Q: What does hybrid DFT (HSE06) give for a H interstitial (H(i)) in Ba5SrO6 (C2/m)?
A: The (1+/1−) level relative to the valence band maximum is 2.82 eV and the (1+/1−) level's depth below the conduction band minimum is 0.66 eV.